Within PBEsol+DMFT, V2IrNi2Si4 (P3m1) (ε_[0001] = +1%, uniaxial) is found to have a linear specific heat coefficient γ of 37.809 mJ/(mol K²).
Within DFT (PBEsol), SrAuO2 (C2/m) is found to have a lowest Γ-point phonon frequency excluding acoustic modes (imaginary reported as negative) of 60.57 cm⁻¹, a mean high-frequency relative permittivity of 6.520, an αV/3 (300 K) of 9.589 10⁻⁶/K, a macroscopic Grüneisen parameter at 300 K of 1.157, a Cp at 300 K of 85.56 J/(mol K) and an entropy (298.15 K) of 113.08 J/(mol K).
D022 VPd3 was studied in PBEsol+DMFT, where its linear specific heat coefficient γ equals 15.892 mJ/(mol K²).
Ca2YSe3 (P-3m1) (temperature: 300) was studied in PET-OMAD, anharmonic (SCPH), at 300 K, on a structure that the potential relaxed and DFT didn't, where its V(300 K) from SCPH with an ML potential equals 24.57 A^3/atom and its vibrational entropy at 300 K from SCPH with a machine-learning potential equals 211.8 J/(mol K).
Within PET-OMAD-S (machine-learned potential), cobalt digermanide (CoGe2) (Fm-3m) is found to have an αV/3 (300 K) of 11.90 10⁻⁶/K, a macroscopic Grüneisen parameter at 300 K of 1.643, a Cp at 300 K of 71.40 J/(mol K) and an entropy (298.15 K) of 93.75 J/(mol K).
Ba2TeS (P6_3/mmc) was studied in r²SCAN+rVV10, where its heat capacity Cv at 50 K equals 52.4 J/(mol K), its heat capacity Cv at 100 K equals 81.6 J/(mol K), its heat capacity Cv at 200 K equals 94.4 J/(mol K), its heat capacity Cv at 298 K equals 97.2 J/(mol K), its heat capacity Cv at 600 K equals 99.2 J/(mol K) and its heat capacity Cv at 1000 K equals 99.6 J/(mol K).
MnNi4Si (C2/m) was studied in DFT (r2SCAN), where its energy above the hull (EAH) equals 82 meV atom⁻¹, its atomisation energy per atom equals 4.73 eV/atom, its DOS at the Fermi level equals 0.48 per eV per atom, its γ_band equals 6.84 mJ/(mol K²) and its volumetric mass density equals 8.05 g/cm3.
MnSe2I12 (C2/m) was studied in r²SCAN+U+rVV10, where its energy above the hull (EAH) equals 100 meV atom⁻¹, its DOS at the Fermi level equals 0.32 per eV per atom, its γ_band equals 11.2 mJ/(mol K²), its volumetric mass density equals 4.13 g/cm3 and its formation energy per atom including spin-orbit coupling equals -0.075 eV/atom.
Within DFT (r2SCAN), SrAuP (P-6m2) is found to have a lowest Γ-point phonon frequency excluding acoustic modes (imaginary reported as negative) of 97.51 cm⁻¹, an αV/3 (300 K) of 14.32 10⁻⁶/K, a linear thermal expansion coefficient perpendicular to the c axis at 300 K of 13.16 10⁻⁶/K, a linear thermal expansion coefficient parallel to the c axis at 300 K of 16.64 10⁻⁶/K, a macroscopic Grüneisen parameter at 300 K of 1.743 and a Cp at 300 K of 73.32 J/(mol K).
ErFeO3 orthoferrite was studied in r²SCAN+U, where its 50 K vibrational entropy equals 7.0 J/(mol K), its 100 K vibrational entropy equals 25.0 J/(mol K), its 200 K vibrational entropy equals 66.0 J/(mol K), its 298 K vibrational entropy equals 101.5 J/(mol K), its 600 K vibrational entropy equals 178.0 J/(mol K) and its 1000 K vibrational entropy equals 239.0 J/(mol K).
Within a learned potential, harmonic, on a structure that the potential relaxed and DFT didn't, Sc3Pt8In19 (P6_3/mmc) (element: Sc) is found to have an edge ratio ν_high/ν_low of the lowest-lying vibrational band gap predicted by an ML potential (1 for a gapless spectrum) of 1, a zero-point energy from a machine-learned potential of 21.8 meV atom⁻¹, a vibrational entropy at 298 K from a machine-learning potential of 1269 J/(mol K), a MLIP-predicted mean scandium phonon frequency of 135 cm⁻¹ and an rms displacement of Sc along one axis at 298 K from a machine-learned potential of 0.127 angstrom.
Within PBEsol+DMFT, Ti2O3 (Immm) is found to have a linear specific heat coefficient γ of 8.225 mJ/(mol K²).
Within DFT (r2SCAN), BaLaGe (P4/nmm) is found to have an energy above the hull (EAH) of 67 meV atom⁻¹, an atomisation energy per atom of 3.94 eV/atom, a DOS at the Fermi level of 0.38 per eV per atom, a γ_band of 2.73 mJ/(mol K²) and a volumetric mass density of 5.46 g/cm3.
Within PET-MAD, harmonic, on a structure that the potential relaxed and DFT didn't, Bi2NiSiS6 (P2_1/c) is found to have an edge ratio ν_high/ν_low of the lowest-lying vibrational band gap predicted by an ML potential (1 for a gapless spectrum) of 1.03, a zero-point energy from a machine-learned potential of 40.6 meV atom⁻¹ and a vibrational entropy at 298 K from a machine-learning potential of 315 J/(mol K).
Within DFT (r2SCAN), Hf3Au4Ge2 (P-62m) is found to have an energy above the hull (EAH) of 72 meV atom⁻¹, an atomisation energy per atom of 4.99 eV/atom, a DOS at the Fermi level of 0.26 per eV per atom, a γ_band of 5.49 mJ/(mol K²), a volumetric mass density of 14.86 g/cm3 and a formation energy per atom including spin-orbit coupling of -0.513 eV/atom.
Ag2MgSiSe3S (Cm) was studied in DFT (r2SCAN), where its 50 K vibrational entropy equals 58.4 J/(mol K), its 100 K vibrational entropy equals 125.6 J/(mol K), its 200 K vibrational entropy equals 228.0 J/(mol K), its 298 K vibrational entropy equals 298.4 J/(mol K), its 600 K vibrational entropy equals 432.0 J/(mol K) and its 1000 K vibrational entropy equals 532.0 J/(mol K).
zinc blende gallium bismuthide (GaBi) (F-43m) was studied in DFT (r2SCAN), where its αV/3 (300 K) equals 6.988 10⁻⁶/K, its macroscopic Grüneisen parameter at 300 K equals 0.713, its Cp at 300 K equals 48.56 J/(mol K) and its entropy (298.15 K) equals 89.44 J/(mol K).
Within PBEsol+DMFT, Ti2Co3Al (P4/mmm) (-2.25% biaxial strain in the (001) plane) is found to have a linear specific heat coefficient γ of 25.008 mJ/(mol K²).
Within DFT (r2SCAN), Ba2PtIn2 (C2/m) is found to have an energy above the hull (EAH) of 54 meV atom⁻¹, an atomisation energy per atom of 3.61 eV/atom, a DOS at the Fermi level of 0.70 per eV per atom, a γ_band of 8.20 mJ/(mol K²), a volumetric mass density of 7.06 g/cm3 and a formation energy per atom including spin-orbit coupling of -0.682 eV/atom.
Within PBEsol+DMFT, TiPt2Se3Te3 (P3m1) is found to have a linear specific heat coefficient γ of 9.621 mJ/(mol K²).
Hg2CdTe2Se (Cmc2_1) was studied in r²SCAN+rVV10, where its energy above the hull (EAH) equals 36 meV atom⁻¹, its atomisation energy per atom equals 2.07 eV/atom, its DOS at the Fermi level equals 0.001 per eV per atom, its γ_band equals 0.018 mJ/(mol K²), its volumetric mass density equals 7.20 g/cm3 and its formation energy per atom including spin-orbit coupling equals -0.322 eV/atom.
Y8Mg (Fmmm) was studied in DFT (r2SCAN), where its energy above the hull (EAH) equals 75 meV atom⁻¹, its atomisation energy per atom equals 3.80 eV/atom, its DOS at the Fermi level equals 0.91 per eV per atom, its γ_band equals 19.35 mJ/(mol K²) and its volumetric mass density equals 4.16 g/cm3.
TiSe (P-6m2) was studied in DFT (r2SCAN), where its energy above the hull (EAH) equals 0.0 meV atom⁻¹, its atomisation energy per atom equals 4.89 eV/atom, its DOS at the Fermi level equals 0.17 per eV per atom, its γ_band equals 0.80 mJ/(mol K²) and its volumetric mass density equals 6.16 g/cm3.
Within DFT (r2SCAN), Ag6MnGeS8 (F-43m) is found to have a heat capacity Cv at 50 K of 149 J/(mol K), a heat capacity Cv at 100 K of 250 J/(mol K), a heat capacity Cv at 200 K of 341 J/(mol K), a heat capacity Cv at 298 K of 370 J/(mol K), a heat capacity Cv at 600 K of 392 J/(mol K) and a heat capacity Cv at 1000 K of 397 J/(mol K).